DFT results

crystal; system; method; non-4f unpaired-electron count for net charge +2; non-4f unpaired-electron count for net charge +1; non-4f unpaired-electron count for net charge 0
B1 LiH; substitutional Pm impurity at the Li site; r2SCAN with HSE06 band edges; 0.00; 1; 2